Computed values

With r2SCAN, we obtain for Sr₃YRhO₆ in No. 167 a m*_DOS (electrons) of 13 m_e, an effective density of states at the conduction band edge at 300 K of 1.2e+21 per cm³, an energy distance from the lowest conduction band to the next of 0.00 eV, a hole effective mass m_p* of 5.4 m_e, a valence band DOS mass of 10 m_e and a valence band effective density of states N_v at 300 K of 8.3e+20 per cm³.
With r2SCAN, we obtain for SrPt₂ZnAl in No. 119 a Pt 5d orbital occupancy per atom of 9.3, a mean energy of the filled platinum 5d states measured from the Fermi level of -3.42 eV, a Zn 3d orbital occupancy per atom of 10, a mean energy of the filled zinc 3d states measured from the Fermi level of -7.34 eV, an Al 3p orbital occupancy per atom of 2.4 and a mean energy of the filled aluminum 3p states measured from the Fermi level of -3.66 eV.